DFT results

DFT-PBEsol predicts that TiTaMoAl in F-43m, no. 216 has a cell volume of 255.8 Å³ and a number of formula units Z of 4.
HSE06+D3 predicts that AgRe8Te8Se8Cl31 in P1, no. 1 has a cell volume (Z = 1) of 1466 Å³.
DFT-r2SCAN predicts that Na2Ag2PuSe4 in C2/m has a cell volume (Z = 2) of 437.0 Å³ and a volume per atom of 24.28 Å³.
r²SCAN0 gives rutile HfO2 a cell volume of 74.64 Å³ and a number of atoms in the cell of 6.
DFT-r2SCAN predicts that LaNiAs in P-6m2, no. 187 has a cell volume of 61.71 Å³ and a number of formula units Z of 1.
DFT-r2SCAN gives Li2GaAlO4 in Pmn21 a cell volume of 164.2 Å³ and a number of formula units Z of 2.
DFT-PBEsol predicts that Ti4Ta3MoC6 in P1, no. 1 has a cell volume of 163.4 Å³ and a number of atoms in the cell of 14.
DFT-r2SCAN predicts that Mg4GeSi in R-3m, no. 166 has a cell volume (hexagonal axes) of 382.3 Å³, a number of formula units Z of 3 and a volume per atom of 21.24 Å³.
DFT-r2SCAN predicts that LiDySb2 in P4/nmm, no. 129 has a cell volume (Z = 2) of 195.3 Å³.
PBE+D3(BJ) gives double perovskite Cs2AgInBr6 in Fm-3m a cell volume (Z = 4) of 1355 Å³.
vdW-DF3-opt2 gives Ta2Pb2CS2 in R-3m, no. 166 a cell volume (hexagonal axes) of 415.0 Å³ and a number of formula units Z of 3.
DFT-r2SCAN predicts that NiCu5 in Cmmm, no. 65 has a cell volume of 134.6 Å³, a number of formula units Z of 2 and a volume per atom of 11.22 Å³.